{"formula": "Fm3̄m lithium oxide (111)/P3̄m1 SrMg₂As₂ (0001) junction", "xc": "r2SCAN+rVV10", "work of separation (WoS) [J m⁻²]": 0.631, "shortest interatomic distance across the interface [angstrom]": 2.10, "interface dipole potential step ΔV [eV]": -1.69}
{"formula": "NiNdC₂", "sg": "No. 38", "xc": "r2SCAN meta-GGA", "remark": "metallic, and in good metals electrons carry most of the heat", "electronic thermal conductivity κe at 300 K estimated using the Wiedemann-Franz law [W/mK]": 11, "ratio of bulk modulus to shear modulus": 1.63, "vl [km s⁻¹]": 6.26, "transverse acoustic velocity [km s⁻¹]": 3.64, "average sound speed v_avg [km s⁻¹]": 4.04, "Debye temperature θD [K]": 508, "glass limit of κ_lat [W/mK]": 1.3}
{"formula": "Rb3Pu3SnSe8", "sg": "R-3m", "xc": "r2SCAN+rVV10", "Pu-6d N(EF) per eV per Pu atom": 0.091, "Pu-5f N(EF) per eV per Pu atom": 2.34, "Sn-5s N(EF) per eV per Sn atom": 0.26, "Sn-5p N(EF) per eV per Sn atom": 0.018, "Se-4p N(EF) per eV per Se atom": 0.071}
{"formula": "12R-FeLiRb₂F₆", "xc": "HSE06 hybrid DFT", "calculated band gap Eg [eV]": 4.8}
{"formula": "ZnPd₂La", "sg": "No. 166", "xc": "r2SCAN meta-GGA", "magnitude of CQ(Pd) [MHz]": 137, "frequency of the uppermost Pd NQR line [MHz]": 41.0, "electric field gradient (EFG) Vzz at zinc nuclei [×10²¹ V/m²]": 7.41, "EFG asymmetry parameter η at the Zn site": 0.00, "magnitude of CQ(Zn) [MHz]": 21.9, "frequency of the uppermost Zn NQR line [MHz]": 6.56}
{"formula": "VAgRb₂Se₄", "sg": "No. 70", "xc": "r2SCAN+rVV10", "ratio of bulk modulus to shear modulus": 2.36, "vl [km s⁻¹]": 2.65, "transverse acoustic velocity [km s⁻¹]": 1.38, "average sound speed v_avg [km s⁻¹]": 1.54, "Debye temperature θD [K]": 148, "glass limit of κ_lat [W/mK]": 0.31}
{"formula": "La5SbTe4", "sg": "I4/mmm", "xc": "r2SCAN+rVV10", "modulus of elasticity in shear [GPa]": 27.7, "tensile modulus [GPa]": 72.1, "Poisson's ratio (μ)": 0.30, "calculated density [g/cm3]": 6.49, "modulus of hydrostatic compression [GPa]": 60.2, "universal anisotropy": 3.9}
{"formula": "RhPrGe", "sg": "No. 62", "xc": "r2SCAN meta-GGA", "real permittivity ε′ at 633 nm": 3.5, "imaginary dielectric function ε2(633 nm)": 14}